Computed values

At the r2SCAN level, La6UO12 (space group R-3) shows a magnetization M of 0.00 μB/atom.
At the r²SCAN+rVV10 level, RhSeF (space group C2/m) shows a ρ_calc of 6.66 g cm⁻³, an energy relative to competing phases of 27 meV/atom and a cohesive energy per atom of 4.25 eV atom⁻¹.
According to r2SCAN, perovskite Na2TiTeO6 has a ρ_calc of 4.84 g cm⁻³, an energy relative to competing phases of 18 meV/atom and a cohesive energy per atom of 4.73 eV atom⁻¹.
According to HSE06@PBE, rock-salt CsF (space group Fm-3m) (at 1 GPa) has a calculated electronic band gap of 7.63 eV. Experiment gives CsF (Fm-3m) at ambient pressure a band gap of 10.0 eV.
According to r2SCAN, LiBe4B3N6 (space group P-3m1) has a ρ_calc of 2.71 g cm⁻³, an energy relative to competing phases of 314 meV/atom and a cohesive energy per atom of 5.51 eV atom⁻¹.
According to optB86b-vdW, YBrF (space group P4/nmm) has a ρ_calc of 5.33 g cm⁻³, an energy relative to competing phases of 280 meV/atom and a density of states at the Fermi level of 0.61 per eV per atom.
At the PBEsol, for the best-conducting or the mean polarisation level, Ti2SiC (space group P63/mmc) (wavelength: 532, thickness: 10) shows an energy of the lowest-lying plasmon mode for the most conducting or the mean polarization of 17.47 eV.
At the r²SCAN+D4 level, SbTe4SI3 (space group P21/m) shows an average volume per atom of 36.3 Å³ per atom.